Simulation summary

Calculations on TaZr2Sc3N6 (C2/m, no. 12) with hybrid DFT (HSE06) yield a calculated band gap with spin-orbit coupling of 0.00 eV.
Calculations on AgScS2 (P3m1) with the study of doping limits (r2SCAN, against HSE06's band edges) yield a p-type doping limit above the valence-band top of 0.74 eV, a n-type doping limit below the conduction-band bottom of 1.29 eV and a lower doping limit of 0.74 eV.
Calculations on LuTe3 (Cmcm, no. 63) (start: r²SCAN) with G0W0 from r2SCAN yield a lifetime of electrons at 2 eV by G0W0 of 14.6 fs, an inelastic mean free path of electrons at 2 eV by G0W0 of 11.4 nm, a lifetime of holes at 2 eV by G0W0 of 7.7 fs, an inelastic mean free path of holes at 2 eV by G0W0 of 3.6 nm and an inelastic mean free path of electrons at 5 eV by G0W0 of 2.2 nm.
Calculations on Ta3YO9 (P1, no. 1) with DFT (r2SCAN) yield a shear modulus of 77.1 GPa, a Young's modulus of 200 GPa, a Poisson ratio of 0.30, a density of 7.30 g/cm³, a hydrostatic bulk modulus of 163 GPa and a universal anisotropy index of 0.92.
With r2SCAN+rVV10, we obtain for amorphous Al–Hf–Sc–Ta–O (13.6 at.% Al, 11.4 at.% Hf, 5.7 at.% Sc, 5 at.% Ta and 64.3 at.% O) (remark: a learned potential made the glass; this method failed its lab check; its conductivities tend to be low) a Allen-Feldman thermal conductivity (100 K) of 0.398 W/(m K), a Allen-Feldman thermal conductivity (150 K) of 0.580 W/(m K), a Allen-Feldman thermal conductivity (200 K) of 0.722 W/(m K), a Allen-Feldman thermal conductivity (250 K) of 0.827 W/(m K), a Allen-Feldman thermal conductivity (400 K) of 1.00 W/(m K) and a Allen-Feldman thermal conductivity (500 K) of 1.06 W/(m K).
With DFT (PBEsol), we obtain for the (001) surface of ScCo2Si2 (I4/mmm) (no spin) a surface energy of 1.95 J/m2.
With r2SCAN+rVV10 and r2SCAN, we obtain for WOF4 (I4, no. 79) a largest shear thickness coupling k2 of 8.4 %, a largest clamped film e31f of 0.55 C/m² and a largest harvesting figure of 7.8 GPa.
With DFT (r2SCAN), we obtain for substitutional N on the O site complexed with substitutional N on the O site (N_O–N_O) in cuprite (Cu2O) a transition level above valence band (0/-1) of 0.30 eV and a transition level above valence band (-1/-2) of 0.68 eV.
With DFT (PBEsol), we obtain for TiNbVN3 (Cm) a phonon-limited resistivity at 300 K of 32.6 μΩ cm.
Calculations on Al2ZnNi5 (I4/mmm, no. 139) with DFT (r2SCAN) yield a reflectance (450 nm) of 51 %, a reflectance (550 nm) of 57 %, a reflectance (633 nm) of 60 % and a reflectance (650 nm) of 60 %.
Calculations on Ga3Ni4Mn (R-3m, no. 166) with DFT (PBEsol) yield a volume of 11.8 Å³/atom.
Calculations on Zn2YGe2 (Cmcm, no. 63) with DFT (r2SCAN) yield a colour CIELAB (L*) of 80, a colour CIELAB (a*) of -1, a colour CIELAB (b*) of 2 and a colour CIELAB (C*) of 2.
Calculations on Zn2CdMg3S6 (P3m1, no. 156) with hybrid DFT (HSE06) yield a calculated smallest direct gap of 3.005 eV.
Calculations on amorphous Al36Si34Y30 oxynitride with 11% N with r2SCAN+rVV10 (remark: a learned potential made the glass) yield an electronic dielectric constant of 3.07 and a static dielectric constant of 9.06.
With HSEsol, we obtain for HgCr2Se4 (Fd-3m) an energy of formation of -0.76 eV/atom.
With DFT (r2SCAN), we obtain for Lu6Si4O17 (P2/c) a strongest infrared line of 914 cm-1, a strongest infrared line's intensity of 1792 km/mol, a total infrared intensity of 20904 km/mol and a highest polar longitudinal frequency of 1063 cm-1.
With DFT (r2SCAN), we obtain for Li2UTiS4 (P2/m) a sizes of spin moments (with spin-orbit coupling, U) of 1.99 μB and a sizes of spin moments (with spin-orbit coupling, Ti) of 1.16 μB.
Calculations on Ru2WV3 (P4/mmm, no. 123) with r2SCAN+SOC yield a calculated band gap of 0.00 eV.
With DFT (r2SCAN), we obtain for RbTlC2O6 (C2/c, no. 15) a nearest neighbours (C–O) of 1.28 Å, a nearest neighbours (Tl–O) of 2.22 Å and a nearest neighbours (Rb–O) of 2.85 Å.
Calculations on RhGaMgO4 (P4122, no. 91) with DFT (r2SCAN) yield a rms displacement along one axis at 0 K (Mg) of 0.049 Å, a rms displacement along one axis at 0 K (Ga) of 0.035 Å, a rms displacement along one axis at 0 K (Rh) of 0.029 Å and a rms displacement along one axis at 0 K (O) of 0.050 Å.
Calculations on interstitial H in CsSbH2Cl8 (P-1) with DD-RSH-CAM yield a transition level above valence band (+1/0) of 3.82 eV, a transition level below conduction band (+1/0) of 1.67 eV, a transition level above valence band (0/-1) of 4.38 eV and a transition level below conduction band (0/-1) of 1.11 eV.
Calculations on ZnAuPdNi (F-43m, no. 216) with DFT (r2SCAN) yield a net moment of 0.00 μB/atom.
Calculations on CuKS (Cmcm, no. 63) with hybrid DFT (HSE06) yield a volume of 22.0 Å³/atom.
Calculations on SnAu2Sb (P4/mmm, no. 123) with DFT (r2SCAN) yield a wavelength (dip in reflectance) of 630 nm and a reflectance (dip in reflectance) of 77 %.